{"compound": "In₂Pt₉Ti", "space_group": "P4/mmm, tetragonal", "method": "r2SCAN meta-GGA", "remark": "metallic, and in good metals electrons carry most of the heat", "bulk modulus divided by modulus of rigidity": 2.83, "longitudinal sound velocity [km s⁻¹]": 4.35, "sound velocity v_T (shear mode) [km s⁻¹]": 2.13, "mean acoustic wave velocity [km s⁻¹]": 2.39, "Debye temperature [K]": 284, "minimum lattice thermal conductivity [W/(m·K)]": 0.76}
{"compound": "Pt₂Ca₂Si₃", "space_group": "Cmcm, orthorhombic", "method": "r2SCAN meta-GGA", "mean atoms-in-molecules (AIM) basin volume for Ca [Å3]": 12.6, "mean atoms-in-molecules (AIM) basin volume for Pt [Å3]": 23.3, "mean atoms-in-molecules (AIM) basin volume for Si [Å3]": 18.8}
{"compound": "WTa₉", "space_group": "Cmmm, orthorhombic", "method": "DFT (PBEsol)", "electrical resistivity due to phonon scattering at room temperature along the least resistive direction [μΩ cm]": 12.57, "resistivity anisotropy ρ_max/ρ_min": 1.59, "Ziman resistivity ρ_e-ph at T = 77 K [μΩ cm]": 2.82, "temperature coefficient of resistivity (TCR) due to electron-phonon scattering at room temperature [% per K]": 0.351, "Drude scattering time τ at room temperature [fs]": 5.3, "plasma frequency (PBEsol) [eV]": 7.76}
{"compound": "SiGe5", "space_group": "P63mc", "method": "DFT (PBEsol)", "average volume per atom [Å³ per atom]": 22.2}